Within DFT (r2SCAN), Na5PS4F2 (Amm2) is found to have a unit-cell volume of 475.7 Å³ and a number of atoms in the cell of 24.

LiHfIrSn (F-43m) was studied in DFT (LDA), where its cell volume equals 254.2 Å³ and its number of atoms in the cell equals 16.

Within hybrid DFT (HSE06), Cs2KIrH6 (Fm-3m) is found to have a unit cell volume (Z = 4) of 696.7 Å³ and a volume per atom of 17.42 Å³.

ordered IrSi0.25Ge0.75 (Pm) was studied in DFT (LDA), where its unit cell volume equals 119.4 Å³ and its number of atoms in the cell equals 8.

Within r2SCAN+D3(BJ), NbTiMoS6 (P3m1) is found to have a volume of the unit cell of 168.0 Å³ and a number of formula units Z of 1.

Within hybrid DFT (HSE06), CsRbTe (F-43m) is found to have a unit-cell volume of 676.0 Å³ and a number of atoms in the cell of 12.

SrNiS3 (P63/mmc) was studied in DFT (r2SCAN), where its unit cell volume (10 atoms) equals 202.9 Å³.

Gd3Rh2Tl3 (P-62m) was studied in DFT (r2SCAN), where its cell volume equals 189.1 Å³, its number of atoms in the cell equals 8 and its volume per atom equals 23.64 Å³.

Sc2ZnO4 (Fd-3m) was studied in DFT (PBE), where its volume of the unit cell (Z = 8) equals 685.9 Å³.

Within DFT (r2SCAN), Hf2ZrPd4As4 (Pm) is found to have a volume of the conventional unit cell (11 atoms) of 198.7 Å³.

Ca3Ag2Sn (P4/mmm) was studied in rMS-RPBEl, where its conventional cell volume (6 atoms) equals 163.3 Å³.

LiPb2MnO6 (R3) was studied in DFT (r2SCAN), where its volume of the conventional unit cell (hexagonal axes, 30 atoms) equals 356.7 Å³ and its volume per atom equals 11.89 Å³.

YAg4In (F-43m) was studied in optB88-vdW, where its volume of the conventional unit cell (24 atoms) equals 487.7 Å³.

Within HSEsol, Mo6SiAs (Pm-3) is found to have a unit cell volume (8 atoms) of 114.2 Å³.

Within rigid-ion Morse (force field), SrFe2O4 (Imma) (remark: doubtful: it relaxed to a cell whose proportions differ from the given one's by over 8%) is found to have a unit-cell volume (28 atoms) of 344.8 Å³.

HfW2O8 (C2/m) was studied in PET-MAD-S 1.6+D3(BJ) (machine-learned potential) (remark: doubtful: it relaxed to a cell whose proportions differ from the given one's by over 8%), where its unit cell volume (Z = 2) equals 325.3 Å³ and its volume per atom equals 14.79 Å³.

Pr6Dy9H4O15F11 (Cm) was studied in DFT (r2SCAN), where its volume of the conventional unit cell (Z = 2) equals 1243 Å³.

Within DFT (LDA), ScZnAlO4 (R3m) is found to have a unit cell volume (hexagonal axes, 21 atoms) of 220.5 Å³ and a volume per atom of 10.50 Å³.

Within optB88-vdW, BaC2 (C2/c) is found to have a cell volume of 276.1 Å³ and a number of formula units Z of 4.

Within r2SCAN+U, Be19CrO20 (P-4m2) is found to have a cell volume V (Z = 2) of 563.2 Å³.

Bi2TeI (R-3m) was studied in rev-vdW-DF2, where its unit-cell volume (hexagonal axes, 24 atoms) equals 909.6 Å³.

In2Ga2N3Sb (P3m1) was studied in GFN1-xTB (tight binding), where its conventional cell volume equals 131.4 Å³ and its number of formula units Z equals 1.

Ca2GdIr2Ga7 (R-3m) was studied in PBE+U, where its unit cell volume (hexagonal axes) equals 699.5 Å³ and its number of atoms in the cell equals 36.

La7Pt5Ag (Cmcm) was studied in DFT (r2SCAN), where its volume of the conventional unit cell (52 atoms) equals 1523 Å³.